Calculated properties

HfCuZn4 (space group P4/mmm) by r²SCAN -> E_hull 78 meV/atom, cohesive energy 2.82 eV per atom, N(E_F) 0.34 per eV per atom, bare electronic specific heat coefficient γ 4.86 mJ/(mol K²), D_calc 9.52 g/cm³, formation energy with SOC -0.129 eV per atom
Zr6IrGe2 (space group P-62m) by r²SCAN -> E_hull 63 meV/atom, cohesive energy 6.18 eV per atom, N(E_F) 1.11 per eV per atom, bare electronic specific heat coefficient γ 23.40 mJ/(mol K²), D_calc 8.06 g/cm³, formation energy with SOC -0.732 eV per atom
zirconium molybdenum nitride (ZrMoN2) (space group P-6m2) by PET-OMAD-S (machine-learned potential) -> S(298.15 K) 76.36 J/(mol K)
InGaTe5 (space group I-4) by PET-OMAD-S (machine-learned potential) -> average linear thermal expansion coefficient at 300 K 7.785 ×10⁻⁶ K⁻¹, α_⊥c(300 K) 3.817 ×10⁻⁶ K⁻¹, CTE ∥ c at 300 K 15.72 ×10⁻⁶ K⁻¹, Grüneisen coefficient at a temperature of 300 K 0.424, heat capacity at constant pressure (300 K) 170.59 J/(mol K), S(298.15 K) 320.46 J/(mol K)
YRuZn2 (space group I4/mmm), (100) surface, 4.0 Å film by PBEsol+DMFT -> linear specific heat coefficient γ 9.392 mJ/(mol K²)
strontium lanthanum oxide (Sr2La2O5) (space group Cmce) by r2SCAN, harmonic -> r2SCAN phonon entropy S_ph(298 K) 249.3 J/(mol K), highest zone-centre mode frequency from r²SCAN, neglecting LO–TO splitting 516 cm⁻¹, frequency of the leading phonon instability in r²SCAN (negative, 0 if no mode is unstable) 0 cm⁻¹, r2SCAN frequency of the lowest optical mode at Γ (negative values denote imaginary frequencies) 61 cm⁻¹, ⟨ω_ph⟩ (r2SCAN) 233 cm⁻¹, zero-point energy E_ZP from r2SCAN phonons 43.4 meV/atom
Ti3TaFe4Sb4 (space group P-43m), double counting: fixed, bands: pbesol, kelvin: 600 by PBEsol+DMFT at 600 K with a fixed double counting -> relative DMFT spectral weight of the magnetic ions at the poorer gap edge (taken as 0 for no gap or a gap set by a wide band) 0.00 %, electronic heat capacity coefficient by DMFT 95 mJ/(mol K²)
strontium palladium phosphide (SrPdP) (space group P-6m2) by PBEsol+DMFT -> linear specific heat coefficient γ 2.832 mJ/(mol K²)
hafnium nickel arsenide (HfNi7As2) (space group I4/mmm), (100) facet, film 3.7 angstroms in thickness by PBEsol+DMFT -> linear specific heat coefficient γ 8.55 mJ/(mol K²)
lithium strontium phosphide (LiSrP) (space group P6_3/mmc) by r²SCAN -> S_vib(50 K) 7.8 J/(mol K), S_vib(100 K) 27.0 J/(mol K), S_vib(200 K) 61.2 J/(mol K), S_vib(298 K) 86.4 J/(mol K), S_vib(600 K) 135.6 J/(mol K), S_vib(1000 K) 173.1 J/(mol K)
CaMn2GeN4 (space group I-42m) by PET-OMat, harmonic, at constant volume, on a structure that the potential relaxed and DFT didn't -> constant-volume heat capacity C_V at 298 K (MLIP, harmonic approximation) 154.4 J/(mol K)
Sr-In-Al compound Sr6InAl2 (space group Immm) by r²SCAN -> E_hull 59 meV/atom, cohesive energy 2.47 eV per atom, N(E_F) 0.63 per eV per atom, bare electronic specific heat coefficient γ 13.41 mJ/(mol K²), D_calc 3.24 g/cm³
glassy C5N36Si59 (2.618 g/cc) by r2SCAN+rVV10 (remark: a learned potential made the glass) -> phonon entropy S_ph (T = 300 K) 1.60 k_B per atom, phonon zero-point energy 91.5 meV/atom
RuCo2NiRhAl5 (space group Amm2) by PBEsol+DMFT -> linear specific heat coefficient γ 12.70 mJ/(mol K²)
Hf4CoPd (space group P4/mcc) by r²SCAN -> E_hull 57 meV/atom, cohesive energy 6.05 eV per atom, N(E_F) 0.93 per eV per atom, bare electronic specific heat coefficient γ 13.20 mJ/(mol K²), D_calc 13.05 g/cm³, formation energy with SOC -0.343 eV per atom
amorphous Si73Al27 oxynitride with 20% N by r2SCAN+rVV10 (remark: a learned potential made the glass) -> phonon entropy S_ph (T = 300 K) 1.54 k_B per atom, phonon zero-point energy 103 meV/atom
Co2GeS4 (space group Fd-3m) by r²SCAN -> E_hull 93 meV/atom, cohesive energy 3.98 eV per atom, N(E_F) 0.37 per eV per atom, bare electronic specific heat coefficient γ 6.09 mJ/(mol K²), D_calc 4.61 g/cm³
manganese palladium arsenide (MnPdAs) (space group P2_1/m) by r²SCAN -> E_hull 111 meV/atom, cohesive energy 3.75 eV per atom, N(E_F) 0.47 per eV per atom, bare electronic specific heat coefficient γ 3.30 mJ/(mol K²), D_calc 8.35 g/cm³
barium calcium magnesium phosphide (BaCaMgP2) (space group Cmc2_1) by r2SCAN+rVV10 -> constant-volume heat capacity (Cv, 50 K) 30.5 J/(mol K), constant-volume heat capacity (Cv, 100 K) 70.5 J/(mol K), constant-volume heat capacity (Cv, 200 K) 105.0 J/(mol K), constant-volume heat capacity (Cv, 298 K) 115.0 J/(mol K), constant-volume heat capacity (Cv, 600 K) 122.0 J/(mol K), constant-volume heat capacity (Cv, 1000 K) 124.0 J/(mol K)
barium scandium antimonide (BaScSb) (space group P4/nmm) by r2SCAN+rVV10 -> E_hull 62 meV/atom, cohesive energy 4.06 eV per atom, N(E_F) 0.57 per eV per atom, bare electronic specific heat coefficient γ 4.02 mJ/(mol K²), D_calc 5.15 g/cm³, formation energy with SOC -0.978 eV per atom
Ca2Pt2Al3 (space group C2/m) by r²SCAN -> E_hull 10 meV/atom, cohesive energy 4.72 eV per atom, N(E_F) 0.32 per eV per atom, bare electronic specific heat coefficient γ 5.32 mJ/(mol K²), D_calc 6.48 g/cm³, formation energy with SOC -0.957 eV per atom
βII-lithium zinc orthosilicate (Li2ZnSiO4) by r²SCAN -> constant-volume heat capacity (Cv, 50 K) 12.0 J/(mol K), constant-volume heat capacity (Cv, 100 K) 40.8 J/(mol K), constant-volume heat capacity (Cv, 200 K) 98.4 J/(mol K), constant-volume heat capacity (Cv, 298 K) 134.4 J/(mol K), constant-volume heat capacity (Cv, 600 K) 177.6 J/(mol K), constant-volume heat capacity (Cv, 1000 K) 191.2 J/(mol K)
Ba-Ga-Bi compound Ba4GaBi4 (space group P4_2/nmc) by r2SCAN+rVV10 -> E_hull 39 meV/atom, cohesive energy 3.43 eV per atom, N(E_F) 0.52 per eV per atom, bare electronic specific heat coefficient γ 11.07 mJ/(mol K²), D_calc 6.53 g/cm³, formation energy with SOC -1.000 eV per atom
zirconium titanium silicide (ZrTiSi) (space group Fmmm) by PBEsol+DMFT -> linear specific heat coefficient γ 5.595 mJ/(mol K²)